{"formula": "BaSrTiNbO6", "sg": "Pmmm", "xc": "r²SCAN", "cell volume V (Z = 1) [Å³]": 129.3}
{"formula": "Ba3Ni2O5", "sg": "Immm", "xc": "r²SCAN", "cell volume V (Z = 2) [Å³]": 316.5}
{"formula": "C3H5N9", "sg": "P-1", "xc": "rVV10", "cell volume V (34 atoms) [Å³]": 329.6}
{"formula": "BaPbTi2O6", "sg": "Amm2", "xc": "HSE", "cell volume V [Å³]": 267.6, "number of atoms in the cell": 20}